r2SCAN predicts that the Al4Mo2Er (110) surface (I4/mmm, tetragonal) has a surface energy σ of 1.85 J m-2.

r²SCAN+U+rVV10 shifted to the HSE06 gap gives Sn2TiInCl8 (P-1, triclinic) a n∞ of 2.06, an electronic part of the relative permittivity (εel) of 4.23, a n at 589 nm of 2.16, a birefringence Δn at long wavelengths of 0.125, a Δn at 589 nm of 0.173 and a lowest photon energy with direct absorption coefficient α_dir ≥ 1 μm⁻¹ of 2.80 eV.

r²SCAN+rVV10 predicts that cubic LaRu2(100) on tetragonal Hf3Te2(001) has an ideal work of separation of 1.36 J m-2, a minimum interfacial distance of 2.65 angstrom and an interfacial contact potential of -0.39 eV.

PBEsol predicts that Cu2PdZn (P4/mmm, tetragonal) has a calculated bandgap of 0.00 eV.

r2SCAN gives Ru2CaGeC (Cmcm, orthorhombic) an interband contribution to ε2 at 0.5 eV of 47, an interband contribution to ε2 at 0.75 eV of 34, an interband contribution to ε2 at 1 eV of 38, an interband contribution to ε2 at 1.25 eV of 30, an interband contribution to ε2 at 1.5 eV of 20 and an interband contribution to ε2 at 2 eV of 13.

SOGGA predicts that Ni_Ga⁰ (11-fold site) in Ga8Ni6Mg (R-3, rhombohedral) (30-atom cell) has an average DOS within approximately ±0.4 eV of the Fermi level of 0.453 states/eV per atom.

r2SCAN predicts that Mn5Al (C2/m) has an E_f of -0.12 eV atom⁻¹.

r2SCAN predicts that Cu5ZrY4 (P4/mmm, tetragonal) has a σ_abs/V for a small spherical nanoparticle in water at λ = 400–700 nm of 27 μm²/μm³ and a σ_abs/V for a small spherical nanoparticle in water at λ = 700–1350 nm of 7.2 μm²/μm³.